Simulation summary

When Cs4IrO5 in I4 is calculated with r2SCAN meta-GGA, the heat of formation is -1.3 eV atom⁻¹.
We ran HSE06 hybrid DFT on monoclinic Sr5Ca3Mn7TiO24 in Cm and found that its size of the largest magnetic moment inside any manganese atomic sphere is 2.55 μ_B.